When the cesium gold tin selenide CsAuSnSe3 [C2/m] is calculated with hybrid DFT (HSE06), the calculated min. direct gap is 1.93 eV, the calculated band-gap energy (incl. SOC) is 1.84 eV and the calculated Eg^dir (with SOC) is 1.89 eV.